Computed values

Formula, Space group, Theory, Density ρ [g/cm³], E_hull (compound itself excluded from the hull) [meV atom⁻¹]
ordered W0.5Mo0.5Br3, "P-31m, No. 162", r2SCAN+U+rVV10, 5.29, 15